Simulation summary

[r²SCAN] Gd0.375Y0.625TaO4 (C2/c), random-alloy phase: average nearest-neighbor distance d(Gd–O) = 2.39 Å, average nearest-neighbor distance d(Y–O) = 2.37 Å
[r²SCAN] ZnGe0.5Si0.5As2 (I-42d), random-alloy phase: average nearest-neighbor distance d(Ge–As) = 2.44 Å, average nearest-neighbor distance d(Si–As) = 2.37 Å